First-principles data

LiCu2F5 (Cmcm) | MACE-MPA-0 (machine-learned potential) | unit cell volume 408.4 Å³ | number of atoms in the cell 32
UHI2 (#160) | r²SCAN+rVV10 | unit cell volume (hexagonal axes, 12 atoms) 340.0 Å³